First-principles data

(010) Zr<sub>2</sub>Ti<sub>3</sub>Ge<sub>4</sub> surface (space group P2<sub>1</sub>/c, no. 14), slab thickness = 10.3 Å by DFT-LDA → computed VBM–CBM gap 0.00 eV
MgHgSe<sub>2</sub> (space group C2/m, no. 12) by r2SCAN0 → computed VBM–CBM gap 2.66 eV
CaCuO<sub>2</sub> (space group Cmmm, no. 65) by HSE06 hybrid DFT → computed VBM–CBM gap 2.89 eV; vs lab value: CaCuO2 (P4/mmm): band gap 1.5 eV
PbEuI<sub>4</sub> (space group C2/m, no. 12) by HSE06 hybrid DFT → computed VBM–CBM gap 2.57 eV
TiNiIrAl (space group F-43m) by HSE06 hybrid DFT → computed VBM–CBM gap 1.22 eV
wurtzite-derived beryllium silicon nitride by r2SCAN+rVV10 → computed VBM–CBM gap 5.76 eV
MgCd3Hg2Te6 (space group P3m1), +3.6% uniaxial strain along [1-100] by AM05 → computed VBM–CBM gap 0.00 eV
Ag<sub>3</sub>WCl<sub>8</sub> (space group C222, no. 21) by HSE06 hybrid DFT → computed VBM–CBM gap 0.96 eV
TlCrP<sub>2</sub>O<sub>7</sub> (space group P2<sub>1</sub>/c, no. 14) by r2SCAN+U → computed VBM–CBM gap 3.43 eV
PbGe<sub>4</sub> (space group R3m, no. 160), at the lattice parameters of SnGe<sub>4</sub> by HSE06 hybrid DFT → computed VBM–CBM gap 0.00 eV
LaRh<sub>4</sub>O<sub>8</sub> (space group C2/m, no. 12) by HSE06 hybrid DFT → computed VBM–CBM gap 0.64 eV
Pd2Sn3 (space group P63/mmc), -4.5% biaxial strain in the (10-10) plane by HSE06 hybrid DFT → computed VBM–CBM gap 0.00 eV
Ca<sub>3</sub>BN<sub>3</sub> (space group P6<sub>3</sub>/m, no. 176) by HSE06 hybrid DFT → computed VBM–CBM gap 2.31 eV
CdSc<sub>2</sub>Ag (space group P4/mmm, no. 123), at the lattice parameters of CdY<sub>2</sub>Ag by HSE06 hybrid DFT → computed VBM–CBM gap 0.00 eV
marcasite iron(II) disulfide, +2.4% uniaxial strain parallel to [010] by optB88-vdW → computed VBM–CBM gap 0.84 eV
HfZr2 (space group P-6m2) by rev-vdW-DF2 → computed VBM–CBM gap 0.00 eV; vs lab value: HfZr2 (phase not stated): band gap 0 eV (a metal, no gap)
Cs<sub>2</sub>AgBiBr<sub>6</sub> (CABB) (space group Fm-3m, no. 225), using the r2SCAN-rVV10 relaxed structure by evGW0 → computed VBM–CBM gap 2.82 eV; vs lab value: band gap 2.19 eV (double perovskite)
NaFe2Mo2O8(OH)·H2O (space group Cm) by HSE06 hybrid DFT → computed VBM–CBM gap 2.19 eV
C12H24N3O12Tb (space group R3) by HSE06 hybrid DFT (remark: 4f levels left out) → computed VBM–CBM gap 6.64 eV
(10-10) MnSn surface (space group P6/mmm, no. 191), slab thickness = 7.7 Å by r2SCAN meta-GGA → computed VBM–CBM gap 0.00 eV
CdYAl<sub>4</sub> (space group Immm, no. 71) by r2SCAN+rVV10 → computed VBM–CBM gap 0.00 eV
Sr<sub>2</sub>Ca<sub>2</sub>Zn<sub>2</sub>Bi<sub>3</sub>As (space group Cm, no. 8) by HSE06 hybrid DFT → computed VBM–CBM gap 0.61 eV
Cs2CaBr3Cl (space group Immm) by HSE06 hybrid DFT → computed VBM–CBM gap 5.81 eV
Y<sub>8</sub>Cu<sub>3</sub>Si<sub>3</sub>S<sub>21</sub> (space group P2<sub>1</sub>, no. 4) by r2SCAN meta-GGA → computed VBM–CBM gap 0.29 eV
C<sub>6</sub>H<sub>3</sub>B<sub>3</sub>F<sub>9</sub>K<sub>3</sub> (space group P-1, no. 2) by HSE06 hybrid DFT → computed VBM–CBM gap 5.77 eV
Y2CoWO6 (space group R-3), on the lattice of Y2CoCrO6 by WC → computed VBM–CBM gap 0.00 eV
Li<sub>2</sub>SnGeSe<sub>2</sub>S<sub>2</sub> (space group Fmm2, no. 42) by GW (G0W0 from PBEsol) → computed VBM–CBM gap 2.30 eV
CaMgS<sub>2</sub> (space group P4/mmm, no. 123) by HSE06 hybrid DFT → computed VBM–CBM gap 3.15 eV
Zr3SSe5 (space group P3m1), at 2 GPa by HSE06+D3(BJ) → computed VBM–CBM gap 0.78 eV
CuTa<sub>2</sub>(P<sub>2</sub>O<sub>7</sub>)<sub>3</sub> (space group P2<sub>1</sub>/c, no. 14) by r2SCAN meta-GGA → computed VBM–CBM gap 1.26 eV
AuCuZn (space group P3m1) by vdW-DF-cx → computed VBM–CBM gap 0.00 eV
C₁₂H₁₈AgN₅O₃S (space group No. 31) by HSE06 hybrid DFT → computed VBM–CBM gap 4.50 eV